r2SCAN meta-GGA gives SrPtO3 in P6322, #182 a cell volume of 154.3 Å³ and a number of formula units Z of 2. r2SCAN meta-GGA predicts that Li2OsTaO6 in R3, #146 has a cell volume (hexagonal axes, 30 atoms) of 307.5 Å³ and a volume per atom of 10.25 Å³. r2SCAN meta-GGA predicts that Mo2AsP in Pmn21, #31 has a cell volume (8 atoms) of 123.2 Å³. HSEsol gives Cu2SnBr6 in C2/m, #12 a cell volume of 549.0 Å³, a number of atoms in the cell of 18 and a volume per atom of 30.50 Å³. r2SCAN+rVV10 gives SrPd2Sb2 in P4/nmm a cell volume of 231.2 Å³ and a number of formula units Z of 2. r2SCAN meta-GGA predicts that SrBr2 in Pmn21 has a cell volume of 208.0 Å³ and a number of atoms in the cell of 6. rigid-ion Morse (force field) gives high tridymite (SiO2) a cell volume (Z = 4) of 204.1 Å³. DFT (PBEsol) gives Zr2Ag2In3Sn in Fmmm, #69 a cell volume (32 atoms) of 647.1 Å³. r2SCAN meta-GGA gives Pb2H3Cl in P-3m1 a cell volume of 101.7 Å³, a number of formula units Z of 1 and a volume per atom of 16.95 Å³. r2SCAN meta-GGA predicts that In3NPAs in P3m1, #156 has a cell volume of 138.0 Å³ and a number of formula units Z of 1. r2SCAN+rVV10 gives Tl4N2Br5 in C2/m a cell volume of 642.6 Å³ and a number of atoms in the cell of 22. r2SCAN meta-GGA predicts that Sc2Ru3Zn in R-3m, #166 has a cell volume (hexagonal axes) of 292.3 Å³, a number of atoms in the cell of 18 and a volume per atom of 16.24 Å³. MACE-MPA-0 (machine-learned potential) predicts that CaHfN2 in P4/nmm, #129 has a cell volume (Z = 2) of 125.9 Å³. PET-MAD-S 1.6 (machine-learned potential) predicts that Na2ThBr2I4 in C2/m has a cell volume of 787.2 Å³ and a number of formula units Z of 2. optB88-vdW predicts that MoSSe in P-6m2, #187 has a cell volume (6 atoms) of 118.9 Å³. r2SCAN+rVV10 gives L12 TiAl3 a cell volume (4 atoms) of 61.64 Å³ and a volume per atom of 15.41 Å³. rev-vdW-DF2 gives HfTi2Te6 in P-31c, #163 a cell volume of 496.8 Å³ and a number of atoms in the cell of 18. r2SCAN meta-GGA predicts that sulvanite Cu3NbSe4 in P-43m has a cell volume (8 atoms) of 182.0 Å³. r2SCAN meta-GGA predicts that La2NiPtPd4B in I4mm has a cell volume (18 atoms) of 307.0 Å³. r2SCAN meta-GGA gives Ba4Ni2O7 in C2/m, #12 a cell volume of 410.3 Å³ and a number of atoms in the cell of 26. r2SCAN+rVV10 gives NaSn2Sb2 in C2/m, #12 a cell volume of 302.9 Å³ and a number of atoms in the cell of 10. r2SCAN meta-GGA gives LaRuNiGa2 in P4/nmm, #129 a cell volume (Z = 2) of 181.6 Å³. DFT (PBE) gives Hf2VN3 in P-3m1, #164 a cell volume (Z = 2) of 128.8 Å³ and a volume per atom of 10.74 Å³. PET-MAD-S 1.6 (machine-learned potential) gives SrIrCuZn in R3m a cell volume (hexagonal axes) of 253.6 Å³ and a number of formula units Z of 3.